[r²SCAN+U, for one domain at 0 K] CaGeN2 (P212121): magnitude of d_33 along [001] = 0.0 pC/N